Simulation summary

AcSbF8 [P21/m] by r2SCAN meta-GGA => electrons per atom (filled shells, Ac 6d) 0.8, band centre from the valence band top (filled shells, Ac 6d) -2.00 eV, electrons per atom (filled shells, Ac 5f) 0.4, band centre from the valence band top (filled shells, Ac 5f) -1.44 eV, electrons per atom (filled shells, Sb 5s) 0.6, band centre from the valence band top (filled shells, Sb 5s) -7.89 eV
InScPo2 [R-3m, #166] by HSE06 hybrid DFT => calculated band gap with spin-orbit coupling 0.00 eV
Sc2TeSe [R-3m, #166], (10-10)-oriented surface, film thickness 11.4 Å by HSE06 hybrid DFT => density of states within about 0.2 eV of the Fermi level 0.509 states/eV per atom
Al3Co3Nb2TaLi3 [Cc, #9] by r2SCAN meta-GGA => lattice constant a 7.388 Å, lattice constant b 12.66 Å, lattice constant c 7.335 Å, density 6.654 g/cm³, mean distance to the nearest neighbour 2.497 Å, β of the conventional cell 110.2 °
ZnTi6Ge3 [Cmcm, #63] by r2SCAN meta-GGA => largest spin moment within a sphere 0.82 μB
Ru2Si on AlGaAs2(110) by r2SCAN with HSE06 band edges (remark: this method failed a lab check: a barrier's change between two contacts on one III–V crystal; this method failed a lab check: a barrier's change between two nitrides or other such compounds on Si or Ge) => electron barrier 0.59 eV, hole barrier 1.15 eV
vanadium monoselenide (VSe) [P63/mmc, #194] by r2SCAN+rVV10 => density 5.94 g/cm³, cohesive energy 4.88 eV/atom
Mo5FeMg4Sr10O30 [P-1, #2] by HSE06 hybrid DFT => sizes of the largest moments within atomic spheres (Fe) 3.54 μB
Ga3Ta4Hf4Si [P2, #3] by HISS (remark: doubtful: it includes the strain energy of another functional's geometry) => energy of mixing from HfTaGa and HfTaSi in the Ima2 structure -5.297 meV/atom
ZrNi2Ga deposited on ZnTe (001) by r2SCAN meta-GGA => interface energy 0.47 J/m²
Ga2Ag2Ba3 [C2/m, #12] by r2SCAN meta-GGA => plasma frequency 2.75 eV, rms Fermi velocity 3.33 ×10⁵ m/s, resistivity times mean free path 23.6 ×10⁻¹⁶ Ω m², lowest plasma frequency 2.08 eV, highest plasma frequency 3.27 eV, resistivity times mean free path along best axis 18.2 ×10⁻¹⁶ Ω m²
TlGe3SbTe5 [R3m] by r2SCAN+rVV10 => lattice thermal conductivity along a at 300 K by the Boltzmann equation in r2SCAN 1.06 W/(m K), lattice thermal conductivity along b at 300 K by the Boltzmann equation in r2SCAN 1.06 W/(m K), lattice thermal conductivity along c at 300 K by the Boltzmann equation in r2SCAN 0.53 W/(m K), free path beyond which half of the heat is carried at 300 K by the Boltzmann equation in r2SCAN 4.3 nm, mean lattice thermal conductivity with one isotope of each element at 300 K by the Boltzmann equation in r2SCAN 0.88 W/(m K), share of the heat-carrying phonons' scattering that is by four-phonon collisions at 300 K by the Boltzmann equation in r2SCAN 14.3 %
CdBa3O4 [Cmmm, #65], cell parameters taken from Ba3SrO4 by HSE06 hybrid DFT => mean distance to the nearest neighbour 2.659 Å, mean distance from the Cd site to its 6 nearest neighbours 2.652 Å
Al2Rh4MnMg [P4/mmm, #123] by r2SCAN meta-GGA => electrons per atom (filled shells, Mn 3d) 5.5, band centre from the Fermi level (filled shells, Mn 3d) -2.85 eV, electrons per atom (filled shells, Rh 4d) 8.6, band centre from the Fermi level (filled shells, Rh 4d) -2.65 eV, electrons per atom (filled shells, Al 3p) 2.3, band centre from the Fermi level (filled shells, Al 3p) -3.64 eV
zirconium disulfide (ZrS2) [Fm-3m, #225] by DFT-LDA => reflectance at 589 nm 38.14 %, refractive index at 589 nm 3.781, extinction coefficient at 589 nm 1.261, refractive index at 193 nm 1.055, extinction coefficient at 193 nm 1.830 [lab value: ZrS2 (P-3m1): refractive index = 1.74 (at 589 nm, least principal value)]
SrMgCuGa2 [Imm2] by r2SCAN meta-GGA => mean Bader basin volume (Sr) 19.5 Å³, mean Bader basin volume (Mg) 7.6 Å³, mean Bader basin volume (Cu) 24.6 Å³, mean Bader basin volume (Ga) 26.5 Å³
Pm-3m YbIn(110) on F-43m GaN(110) by r2SCAN+rVV10 (remark: this method failed a lab check: work of separation) => work of separation 2.01 J/m²
YScNi2 [Fm-3m] by r2SCAN meta-GGA => interband ε2 (0.5 eV) 3.8, interband ε2 (0.75 eV) 12, interband ε2 (1 eV) 16, interband ε2 (1.25 eV) 15, interband ε2 (1.5 eV) 10, interband ε2 (2 eV) 8.7
ZrMgN2 [Pnma, #62] by HSE06 hybrid DFT => calculated band gap 2.42 eV
MoWS4 [Cmm2, #35] by r2SCAN and r2SCAN+rVV10 => largest Pockels coefficient 0.39 pm/V, largest n3r 19.8 pm/V, largest n3r over the permittivity along the field 1.47 pm/V
RhYH6 [R-3m, #166], cell parameters taken from LaRhH6 by HSE06 hybrid DFT => calculated smallest direct gap 3.053 eV
amorphous TeO2, V on Te's site by HSE06 hybrid DFT (remark: this method missed its lab check; a learned potential made the glass) => standard deviation over sites of the vertical level above valence band (charge 0 to +1) 0.18 eV, standard deviation over sites of the vertical level above valence band (charge 0 to -1) 0.25 eV, standard deviation over sites of the vertical level above valence band (charge -1 to 0) 0.20 eV
amorphous La–Si–O–N (21.3 at.% La, 16.7 at.% Si, 55.2 at.% O and 6.8 at.% N) by a learned potential => density 4.909 g/cm³, number density 67.095 atoms/nm³, mean coordination of the cations 5.830
CZTS (Cu2ZnSnS4) [I-4, #82], [001] axis strained uniaxially by -1.5% by r2SCAN meta-GGA => energy relative to the unstrained cell 0.735 meV/atom, uniaxial stress, positive in tension -0.786 GPa
praseodymium scandium borate (PrSc3(BO3)4) [C2/c, #15], temp. 600 K by r2SCAN meta-GGA => median free path (heat carriers) 2.4 nm, median speed (heat carriers) 2.3 km/s, median lifetime (heat carriers) 1.1 ps
vanadium carbide (VC) [P63/mmc, #194], initially NiAs-type by PBEsol+DMFT => largest lasting moment of a d shell in the paramagnet 0.226 μB, largest instantaneous moment of a d shell 1.723 μB, mass enhancement of the quasiparticles 1.259
selenium monosulfide (SeS) [P1, #1], (010) biaxial strain, ε = +1.5% by HSE06+BSE => binding energy of the lowest direct exciton 0.470 eV, energy of the lowest bright exciton 2.353 eV
CaVF5 [C2/c] by r2SCAN+U => calculated band gap 1.88 eV
PtK2Te2 [Immm, #71] by r2SCAN+rVV10 => volume 31.8 Å³ per atom
Zn3MgSe4 [P-43m, #215], point defect Li_Mg, Δμ at the growth limit of lowest defect ΔHf by r2SCAN with HSE06 band edges (remark: further charges may be stable) => formation energy with Fermi level in mid gap 0.05 eV
CrVP [P-62m, #189] by r2SCAN meta-GGA => largest spin moment within a sphere 0.39 μB
SnAuP2 [C2/m, #12] by r2SCAN meta-GGA => elastic constant (C11) 253 GPa, elastic constant (C12) 29.7 GPa, elastic constant (C13) 44.0 GPa, elastic constant (C22) 150 GPa, elastic constant (C23) 44.6 GPa, elastic constant (C33) 79.4 GPa